Calculated properties

Calculations on VGa2 in Fddd with MACE-MPA-0 (machine-learned potential) yield a unit cell volume (Z = 16) of 816.9 Å³.
With DFT (r2SCAN), we obtain for Ag2Pb3Bi7Cu3S16 in P21/m a unit cell volume (Z = 2) of 1466 Å³.